Task: estimate the r²SCAN+rVV10 result for BiSn4Se7 in Cm.
Answer: cell volume (24 atoms) 659.3 Å³